Formula	Symmetry	Case	Functional	Remark	Result
Mo$_{3}$Te$_{4}$Se$_{2}$	No. 156	-	r²SCAN+rVV10	-	nearest neighbours (Mo–Se) 2.56 Å; nearest neighbours (Mo–Te) 2.71 Å
Nb2FeRu5B2	P4/mbm	-	r2SCAN	-	electrons per atom (filled shells, Nb 4d) 3.9; band centre from the Fermi level (filled shells, Nb 4d) -2.95 eV; electrons per atom (filled shells, Fe 3d) 6.4; band centre from the Fermi level (filled shells, Fe 3d) -3.58 eV; electrons per atom (filled shells, Ru 4d) 7.3; band centre from the Fermi level (filled shells, Ru 4d) -3.07 eV
In-Bi compound In$_{4}$Bi	No. 64	-	r²SCAN+rVV10	-	mean Bader charge (In) 0.09 e; mean Bader charge (Bi) -0.35 e
Ba-Rh-Pt-In compound Ba$_{2}$RhPt$_{3}$In$_{4}$	No. 115	-	r2SCAN	-	site moments (Rh) 0.21 μB
Sc5Sn3As	P63/mcm	-	r2SCAN	-	field gradient Vzz (Sn) 12.0 ×10²¹ V/m²; field gradient's asymmetry (Sn) 0.41; field gradient Vzz (As) 8.45 ×10²¹ V/m²; field gradient's asymmetry (As) 0.00; quadrupole coupling size (As) 63.5 MHz; highest NQR line (As) 31.8 MHz
yttrium scandium arsenide (Y$_{3}$ScAs$_{4}$)	No. 65	-	r2SCAN	metallic, and in good metals electrons carry most of the heat	bulk over shear modulus 1.45; longitudinal sound speed 5.47 km/s; transverse sound speed 3.28 km/s; mean sound speed 3.63 km/s; Debye temperature 376 K; minimum lattice thermal conductivity 0.81 W/(m K)
rubidium sodium thallium iodide (RbNa$_{2}$TlI$_{4}$)	No. 10	-	r²SCAN+rVV10	-	hole mass (at 8° from the normal to the ab plane) 0.62 m_e; hole mass (along b) 2.4 m_e; hole mass (at 8° from a) 4.6 m_e
C$_{6}$H$_{8}$BrNO	No. 14	-	r²SCAN+rVV10	-	shear modulus 3.4 GPa; Young's modulus 9.5 GPa; Poisson ratio 0.41; density 1.77 g/cm³; hydrostatic bulk modulus 16.6 GPa; universal anisotropy index 1.0
Mg-Zn-In compound Mg$_{5}$Zn$_{2}$In	No. 140	-	r2SCAN	-	interband ε2 (3 eV) 5.5; interband ε2 (5 eV) 1.3
Ca7In3O2	Cmmm	-	r2SCAN	-	plasma frequency 2.39 eV; rms Fermi velocity 4.15 ×10⁵ m/s; resistivity times mean free path 39.1 ×10⁻¹⁶ Ω m²; lowest plasma frequency 1.56 eV; highest plasma frequency 2.79 eV; resistivity times mean free path along best axis 28.5 ×10⁻¹⁶ Ω m²
cobalt titanium telluride (CoTi$_{2}$Te$_{4}$)	No. 12	-	r2SCAN	-	states at Fermi level with spin-orbit coupling 0.56 per eV per atom
Ba$_{2}$Ag(PO$_{4}$)$_{2}$	No. 12	-	r²SCAN shifted to the HSE06 gap	-	refractive index at long wavelengths 1.82; electronic permittivity 3.30; refractive index at 589 nm 2.22; birefringence at long wavelengths 0.357; birefringence at 589 nm 1.224; onset of direct absorption at 1 per μm 2.29 eV
C$_{10}$H$_{5}$BrCl$_{2}$N$_{2}$	No. 4	-	r²SCAN+rVV10	-	formation energy 0.0 eV per atom
manganese orthotellurate	No. 148	temp. 600 K	r²SCAN+U	-	lattice thermal conductivity 2.1 W/(m K); isotopically pure lattice thermal conductivity 2.1 W/(m K); lattice thermal conductivity in 100 nm grains 1.9 W/(m K); lattice thermal diffusivity 0.66 mm²/s; isochoric heat capacity 3.17 MJ/(m³ K); heat capacity weighted anharmonic linewidth percent of frequency 7.0
Ti2CrAu	P4/mmm	-	r²SCAN + SOC	-	orbital moments (spins along c, Cr) -0.010 μB; orbital moments (spins along c, Au) 0.002 μB; orbital moments (spins along a, Ti) -0.001 μB
Rh$_{4}$Si$_{3}$Sb	No. 6	-	r2SCAN	-	interband ε2 (0.5 eV) 9.2; interband ε2 (0.75 eV) 8.0; interband ε2 (1 eV) 7.8; interband ε2 (1.25 eV) 8.2; interband ε2 (1.5 eV) 10; interband ε2 (2 eV) 19
Sn4(C2O4)(PO4)2	P21/c	-	r2SCAN	-	distance to the next valence band 0.00 eV
yttrium beryllium chromium sulfide (Y$_{3}$BeCrS$_{7}$)	No. 173	-	r²SCAN and HSE06	signs depend on the cell's orientation	piezoelectric stress coefficient (e14) -0.02 C/m²; piezoelectric stress coefficient (e15) 0.23 C/m²; piezoelectric stress coefficient (e31) -0.11 C/m²; piezoelectric stress coefficient (e33) -0.75 C/m²
silica	No. 182	electrons in the conduction band	r²SCAN + SOC	-	highest power factor over relaxation time (300 K) 3.1 ×10¹⁰ W/(m K² s); highest power factor over relaxation time (600 K) 8.9 ×10¹⁰ W/(m K² s); highest power factor over relaxation time (900 K) 16 ×10¹⁰ W/(m K² s)
thallium silver lead bromide (Tl$_{2}$AgPbBr$_{6}$)	No. 14	-	r²SCAN+rVV10	-	electrons per atom (filled shells, Tl 6s) 2.0; band centre from the Fermi level (filled shells, Tl 6s) -3.72 eV; electrons per atom (filled shells, Tl 6p) 0.8; electrons per atom (filled shells, Ag 4d) 9.7; band centre from the Fermi level (filled shells, Ag 4d) -3.06 eV; electrons per atom (filled shells, Pb 6s) 1.8
Sc4TiZn5	P4/mmm	-	r2SCAN	-	mean field temperature 128 K; magnon bandwidth 116 meV; fastest magnon speed 39 km/s
Sc-Pd-Au compound Sc$_{2}$PdAu	No. 123	-	PET-OMAD-S (machine-learned potential)	-	lowest optical phonon at the zone centre (negative if imaginary) 76.51 cm⁻¹
Rh-Cu-Zn compound RhCu$_{4}$Zn$_{5}$	No. 123	(110) face, 8.3 Å thin film	rev-vdW-DF2	doubtful: it includes the strain energy of another functional's geometry	surface energy 1.4 J/m²
Nb8Ru3Cu5	P4mm	-	MACE-MPA-0 (machine-learned potential)	-	bulk modulus 157 GPa